half-Heusler BiNiSc, missing Bi atom (v_Bi) by r2SCAN with HSE06 band edges → transition level above valence band (0/-1) 0.10 eV, transition level below conduction band (0/-1) 0.16 eV
Bi2Mg2Sr (space group #164), missing Bi atom (v_Bi) by r2SCAN+rVV10 with HSE06 band edges → transition level above valence band (+1/0) 0.94 eV, transition level below conduction band (+1/0) 0.18 eV
In2MoO10Te2 (space group #14), Te-on-Mo antisite defect (Te_Mo) by HSE06 → transition level above valence band (+4/+2) 1.18 eV, transition level below conduction band (+4/+2) 2.73 eV, transition level above valence band (+2/0) 1.21 eV, transition level below conduction band (+2/0) 2.71 eV, transition level above valence band (0/-2) 2.65 eV, transition level below conduction band (0/-2) 1.27 eV
zircon-type ZrSiO4, vacancy–F defect pair (v_O–F_O) by PBE0 → transition level above valence band (+3/+1) 3.70 eV, transition level above valence band (+1/-1) 5.84 eV, transition level above valence band (-1/-2) 6.16 eV
ditin(II) oxide sulfate (Sn2O(SO4)) (space group #114), interstitial O (O_i) by DD-RSH-CAM → transition level above valence band (0/-2) 3.13 eV, transition level below conduction band (0/-2) 2.69 eV
Nb2ZrZnO8 (space group #3), Al dopant on a Zn site (Al_Zn) by HSE06 (remark: further charges may be stable) → transition level above valence band (+1/0) 4.13 eV, transition level below conduction band (+1/0) 0.72 eV
double perovskite ScBa2SbO6, missing Sb atom (v_Sb) by HSE06 (remark: further charges may be stable) → transition level above valence band (+2/-1) 1.50 eV, transition level below conduction band (+2/-1) 3.84 eV, transition level above valence band (-1/-5) 2.15 eV, transition level below conduction band (-1/-5) 3.19 eV
Zr3La4O12 (space group #1), interstitial Zr (Zr_i) by HSE06 → transition level above valence band (+4/+3) 3.71 eV, transition level below conduction band (+4/+3) 1.76 eV, transition level above valence band (+3/+2) 4.04 eV, transition level below conduction band (+3/+2) 1.43 eV, transition level above valence band (+2/+1) 4.14 eV, transition level below conduction band (+2/+1) 1.33 eV